La₄ZnAl (space group No. 12) was studied in r2SCAN meta-GGA, where its EFG tensor eigenvalue Vzz for Zn equals -2.19 ×10²¹ V/m², its Zn-site field-gradient asymmetry parameter equals 0.75, its absolute value of the nuclear quadrupole coupling constant of zinc equals 6.47 MHz, its highest Zn NQR frequency equals 1.78 MHz, its EFG tensor eigenvalue Vzz for Al equals 0.73 ×10²¹ V/m² and its Al-site field-gradient asymmetry parameter equals 0.14.
Within r2SCAN+rVV10, Rb₄TlNp₃Se₈ (space group No. 166) is found to have an EFG tensor eigenvalue Vzz for Tl of 3.05 ×10²¹ V/m² and a Tl-site field-gradient asymmetry parameter of 0.00.
Rb5KCl6 (space group C2/m) was studied in r2SCAN+rVV10, where its EFG tensor eigenvalue Vzz for K equals -0.049 ×10²¹ V/m², its K-site field-gradient asymmetry parameter equals 0.34, its absolute value of the nuclear quadrupole coupling constant of potassium equals 0.071 MHz and its highest K NQR frequency equals 0.036 MHz.
Within r2SCAN meta-GGA, Ba₃Rh₄Si₁₆ (space group No. 139) is found to have an EFG tensor eigenvalue Vzz for Rh of 4.09 ×10²¹ V/m² and a Rh-site field-gradient asymmetry parameter of 0.62.